First-principles data

Formula  Space group  System  Method  Remark  Result  measured
Fe2Se3  #167  -  PBEsol+DMFT  -  coefficient of the T-linear term in the electronic heat capacity 9.530 mJ/(mol K²)  -
NiSiF6  #148  -  r2SCAN+U  -  phonon entropy S_ph(50 K) 7.2 J/(mol K); phonon entropy S_ph(100 K) 32.0 J/(mol K); phonon entropy S_ph(200 K) 91.2 J/(mol K); phonon entropy S_ph(298 K) 144.0 J/(mol K); phonon entropy S_ph(600 K) 261.6 J/(mol K); phonon entropy S_ph(1000 K) 358.4 J/(mol K)  -
LiNiBr4  #14  -  r2SCAN+U+rVV10  -  ΔE_hull 121 meV/atom; density of states at the Fermi energy 0.22 per eV per atom; bare Sommerfeld coefficient 3.06 mJ/(mol K²); theoretical density 4.55 g/cm3  -
CrFeB  Pnma  -  r2SCAN meta-GGA  -  ΔE_hull 125 meV/atom; cohesion energy 4.94 eV/atom; density of states at the Fermi energy 0.46 per eV per atom; bare Sommerfeld coefficient 3.24 mJ/(mol K²); theoretical density 7.07 g/cm3  -
TaMoIr2  #65  -  PBEsol+DMFT  -  coefficient of the T-linear term in the electronic heat capacity 7.160 mJ/(mol K²)  -
BaSrNb2O6  #123  -  r2SCAN meta-GGA  -  ΔE_hull 1 meV/atom; cohesion energy 6.48 eV/atom; density of states at the Fermi energy 0.25 per eV per atom; bare Sommerfeld coefficient 5.8 mJ/(mol K²); theoretical density 6.25 g/cm3  -
Zr4GeC2Bi  #187  -  r2SCAN meta-GGA  -  ΔE_hull 72 meV/atom; cohesion energy 6.34 eV/atom; density of states at the Fermi energy 0.45 per eV per atom; bare Sommerfeld coefficient 8.40 mJ/(mol K²); theoretical density 7.87 g/cm3; energy of formation including the spin-orbit interaction -0.808 eV/atom  -
BaYNi10  #47  -  r2SCAN meta-GGA  -  ΔE_hull 69 meV/atom; cohesion energy 4.47 eV/atom; density of states at the Fermi energy 0.77 per eV per atom; bare Sommerfeld coefficient 21.7 mJ/(mol K²); theoretical density 8.01 g/cm3  -
Ba2CuAl4Si3  #115  -  r2SCAN meta-GGA  -  ΔE_hull 105 meV/atom; cohesion energy 3.90 eV/atom; density of states at the Fermi energy 0.27 per eV per atom; bare Sommerfeld coefficient 6.4 mJ/(mol K²); theoretical density 4.13 g/cm3  -
Y6Rh2Ga  #71  -  r2SCAN meta-GGA  -  ΔE_hull 21 meV/atom; cohesion energy 4.88 eV/atom; density of states at the Fermi energy 0.69 per eV per atom; bare Sommerfeld coefficient 14.67 mJ/(mol K²); theoretical density 5.86 g/cm3  -
Yb6RuO12  #148  -  r2SCAN meta-GGA  -  ΔE_hull 0.0 meV/atom; cohesion energy 5.74 eV/atom; density of states at the Fermi energy 0.47 per eV per atom; bare Sommerfeld coefficient 21.1 mJ/(mol K²); theoretical density 9.20 g/cm3; energy of formation including the spin-orbit interaction -3.018 eV/atom  -
Ba2Ag5Zn5  #38  -  r2SCAN meta-GGA  -  ΔE_hull 5 meV/atom; cohesion energy 2.37 eV/atom; density of states at the Fermi energy 0.48 per eV per atom; bare Sommerfeld coefficient 13.6 mJ/(mol K²); theoretical density 7.35 g/cm3  -
BaPd(SeO3)2  #15  -  r2SCAN meta-GGA  -  constant-volume heat capacity (Cv, 50 K) 57 J/(mol K); constant-volume heat capacity (Cv, 100 K) 106 J/(mol K); constant-volume heat capacity (Cv, 200 K) 162 J/(mol K); constant-volume heat capacity (Cv, 298 K) 194 J/(mol K); constant-volume heat capacity (Cv, 600 K) 231 J/(mol K); constant-volume heat capacity (Cv, 1000 K) 242 J/(mol K)  -
CaLaTe2  #166  -  r2SCAN+rVV10  -  ΔE_hull 40 meV/atom; cohesion energy 4.71 eV/atom; density of states at the Fermi energy 0.47 per eV per atom; bare Sommerfeld coefficient 4.40 mJ/(mol K²); theoretical density 5.52 g/cm3; energy of formation including the spin-orbit interaction -1.837 eV/atom  -
MgAu2S2  #92  -  PET-MAD, harmonic, at constant volume, on a structure that the potential relaxed and DFT didn't  -  harmonic phonon heat capacity at 298 K calculated with a machine-learned potential 113.0 J/(mol K)  -
amorphous In51Ge29W20 oxide  -  -  r2SCAN+rVV10  a learned potential made the glass  phonon entropy at 300 K 2.51 k_B per atom; ZPVE 70.2 meV/atom  -
ordered AlAs0.5P0.5  #122  -  r2SCAN meta-GGA  -  constant-volume heat capacity (Cv, 50 K) 7.4 J/(mol K); constant-volume heat capacity (Cv, 100 K) 19.4 J/(mol K); constant-volume heat capacity (Cv, 200 K) 35.6 J/(mol K); constant-volume heat capacity (Cv, 298 K) 42.4 J/(mol K); constant-volume heat capacity (Cv, 600 K) 47.8 J/(mol K); constant-volume heat capacity (Cv, 1000 K) 49.2 J/(mol K)  -
ordered NiGe0.75Si0.25  #11  -  r2SCAN meta-GGA  -  V(300 K) 13.10 Å3/atom; density at 300 K 7.62 g/cm3; static bulk modulus 153 GPa; bulk modulus at 0 K 150 GPa; bulk modulus at 300 K 146 GPa; constant-pressure heat capacity at 300 K 47.2 J/(mol K)  -
LaPdCuGe2  #129  -  r2SCAN meta-GGA  -  ΔE_hull 21 meV/atom; cohesion energy 4.66 eV/atom; density of states at the Fermi energy 0.36 per eV per atom; bare Sommerfeld coefficient 4.20 mJ/(mol K²); theoretical density 7.98 g/cm3  -
La2TiIr3Ge4  #115  -  r2SCAN meta-GGA  -  ΔE_hull 74 meV/atom; cohesion energy 5.78 eV/atom; density of states at the Fermi energy 0.68 per eV per atom; bare Sommerfeld coefficient 16.0 mJ/(mol K²); theoretical density 10.31 g/cm3; energy of formation including the spin-orbit interaction -0.830 eV/atom  -
Cr9FeB6  #87  -  r2SCAN+DMFT at 600 K with a fixed double counting  -  DMFT magnetic-ion character of the band-edge states (lesser of the two edge values, 0 if there is no gap or a broad band defines it) 0.00 %; electronic heat capacity coefficient by DMFT 38.6 mJ/(mol K²)  -
La4MgNi2  #9  -  r2SCAN meta-GGA  -  ΔE_hull 71 meV/atom; cohesion energy 3.97 eV/atom; density of states at the Fermi energy 0.94 per eV per atom; bare Sommerfeld coefficient 15.61 mJ/(mol K²); theoretical density 6.00 g/cm3  -
Fe3Sb2  R-3m  -  PET-OMat, harmonic, at constant volume, on a structure that the potential relaxed and DFT didn't  -  harmonic phonon heat capacity at 298 K calculated with a machine-learned potential 119.5 J/(mol K)  -
TaSiAs  P4/nmm  -  r2SCAN, harmonic  -  first phonon band gap edge ratio from r2SCAN (upper/lower, 1 when there is no gap) 1.04; DFT-r2SCAN zero point energy 42.8 meV/atom; harmonic vibrational entropy at 298 K from r2SCAN 78.6 J/(mol K)  -
LaRhPF(100) surface  #129  9.7 Å thick film  PBEsol+DMFT  -  coefficient of the T-linear term in the electronic heat capacity 5.092 mJ/(mol K²)  -
Y3ZnAl3Si2  #189  -  r2SCAN meta-GGA  -  ΔE_hull 18 meV/atom; cohesion energy 4.41 eV/atom; density of states at the Fermi energy 0.38 per eV per atom; bare Sommerfeld coefficient 8.01 mJ/(mol K²); theoretical density 4.43 g/cm3  -
Cs2NaYCl6  Fm-3m  -  r2SCAN+rVV10  -  constant-volume heat capacity (Cv, 50 K) 123 J/(mol K); constant-volume heat capacity (Cv, 100 K) 186 J/(mol K); constant-volume heat capacity (Cv, 200 K) 228 J/(mol K); constant-volume heat capacity (Cv, 298 K) 239 J/(mol K); constant-volume heat capacity (Cv, 600 K) 247 J/(mol K); constant-volume heat capacity (Cv, 1000 K) 248 J/(mol K)  -
Na3BaSi3  #176  -  r2SCAN meta-GGA  -  ΔE_hull 24 meV/atom; cohesion energy 2.96 eV/atom; density of states at the Fermi energy 0.37 per eV per atom; bare Sommerfeld coefficient 6.02 mJ/(mol K²); theoretical density 2.38 g/cm3  -
NbMoN  #129  -  PBEsol+DMFT  -  coefficient of the T-linear term in the electronic heat capacity 2.085 mJ/(mol K²)  -
LiTiTe2(10-10) surface  #164  10.1 Å thick film  PBEsol+DMFT  -  coefficient of the T-linear term in the electronic heat capacity 19.076 mJ/(mol K²)  -
Ba2Pt3Sn5  Ibam  -  r2SCAN meta-GGA  -  ΔE_hull 9 meV/atom; cohesion energy 4.53 eV/atom; density of states at the Fermi energy 0.37 per eV per atom; bare Sommerfeld coefficient 8.6 mJ/(mol K²); theoretical density 9.48 g/cm3; energy of formation including the spin-orbit interaction -0.772 eV/atom  -
hexagonal close-packed Pd  -  -  PBEsol+DMFT  -  coefficient of the T-linear term in the electronic heat capacity 7.585 mJ/(mol K²)  Pd (Fm-3m): Sommerfeld coefficient 9.5 mJ/(mol K²)